C₂₆H₂₀N₂O₈ (P1̄) by DFT-r2SCAN => r2SCAN gap without SOC 2.93 eV
Co₅GaMn₆ (Cmmm) by r²SCAN + spin-orbit coupling => magnetic anisotropy energy density 0.28 MJ/m³, magneto-crystalline anisotropy energy E_MCA 0.024 meV per magnetic atom, magnetic anisotropy field H_K 0.33 T, magnetic hardness parameter 0.28, BH_max limit 478 kJ/m³, μ₀M_spin 2.15 T
P3̄m1 CaI₂(0001)/Pnma GeSe(100) by r²SCAN+rVV10 => work of interfacial separation 0.222 J/m2, minimum distance across the interface d_min 3.80 angstrom, interface dipole barrier -0.127 eV
AlAsGa₂Se₃ (Cm) by r²SCAN and r²SCAN+rVV10 => largest electro-optic tensor element r_ij 3.20 pm/V, maximum electro-optic figure of merit n³r 63.4 pm/V, max. EO figure of merit n³r/ε_r (ε_r parallel to the field) 6.51 pm/V